{"compound": "Ti-Ni-In compound Ti2Ni9In", "space_group": "P4/mmm", "method": "r²SCAN", "reflectance at a wavelength of 450 nm [%]": 63, "reflectance at a wavelength of 550 nm [%]": 65, "reflectance at a wavelength of 633 nm [%]": 69, "reflectance at a wavelength of 650 nm [%]": 69}